- Rb6AlSb3 (rubidium aluminum antimonide) [P2_1/m]: DFT (r2SCAN) shear modulus μ 7 GPa, Young's modulus 19 GPa
- Mn5B3 (manganese boride) [I4/mcm]: DFT (r2SCAN) (remark: without LO-TO splitting) highest optical phonon frequency at Γ 747 cm^-1
- CaRu(BO3)2 [R-3]: r²SCAN shifted to the HSE06 gap refractive index at 589 nm (E ⊥ c) 2.27, refractive index for 589 nm light polarised parallel to the c-axis 2.01
- Ca6Se5S [C2/m], at 600 K: r²SCAN+rVV10 cubic anharmonic force as a percentage of the harmonic force at classical thermal displacements 25, Γ_4ph as a percentage of Γ_total for heat-carrying phonons 14
- Mg(VO)4(PO4)4 [P1]: r²SCAN+U mh* along a 2.7 m_e
- Fdd2 PtF4(010) on Fm-3m BaSe(100): r²SCAN+rVV10 with HSE06 band edges ΔEv (PtF4 relative to BaSe) -1.45 eV, ΔEc (PtF4 relative to BaSe) -0.811 eV
- Pd3AuBi2Sb6 (palladium gold bismuth antimonide) [R-3]: DFT (r2SCAN) CIE L* 84, CIELAB a* (+ red, − green) 0.00, b* value -2, C*ab 2
- K2GeF6 [P-3m1]: DFT (r2SCAN) one-dimensional rms displacement of K atoms at 0 K 0.063 Å, one-dimensional rms displacement of Ge atoms at 0 K 0.041 Å, one-dimensional rms displacement of F atoms at 0 K 0.068 Å